DFT results

Calculations on niobium nitride in P6$_3$mc, no. 186 with r2SCAN yield a volume of the unit cell (4 atoms) of 52.48 Å³.

Calculations on Sn$_2$Cs$_2$S$_3$ in I2$_1$3, no. 199 with r2SCAN yield a cell volume V (28 atoms) of 1149 Å³.

With HSE06, we obtain for ordered Hg$_{0.5}$Zn$_{0.5}$Te in Pna2$_1$, no. 33 a cell volume (16 atoms) of 511.4 Å³.

With PBE, we obtain for SnGe in F-43m a unit cell volume of 241.8 Å³ and a number of formula units Z of 4.

Calculations on arsenopyrite-type FeAsTe with r2SCAN yield a unit cell volume (Z = 4) of 215.0 Å³ and a volume per atom of 17.92 Å³.

With MACE-MPA-0 (machine-learned potential), we obtain for TaSc$_4$P$_5$ in Immm, no. 71 a unit cell volume (Z = 2) of 356.4 Å³ and a volume per atom of 17.82 Å³.

With PBEsol, we obtain for BeZnCd4Te6 in Cm a cell volume V (24 atoms) of 735.6 Å³ and a volume per atom of 30.65 Å³.

With PBEsol, we obtain for In2Ga3BN6 in Pmm2 a unit cell volume of 138.4 Å³ and a number of formula units Z of 1.

With r²SCAN+rVV10, we obtain for pyroxene-type GaBiO$_3$ a volume of the unit cell (Z = 4) of 274.6 Å³.

Calculations on PbCa$_3$Se$_4$ in Pmmm, no. 47 with MS-PBEl yield a unit cell volume of 223.3 Å³ and a number of atoms in the cell of 8.

Calculations on Al$_4$NPAs$_2$ in R3m, no. 160 with GFN1-xTB (tight binding) yield a conventional cell volume (hexagonal axes, Z = 3) of 461.6 Å³ and a volume per atom of 19.24 Å³.

Calculations on Zn2MnNbO6 in P1 with HSE06 yield a volume of the unit cell of 107.2 Å³ and a number of formula units Z of 1.